Simulation summary

Task: estimate the r2SCAN+U result for Co2Fe6VO8(PO4)3 in Pm.
Answer: net magnetization 0.06 Bohr magnetons per atom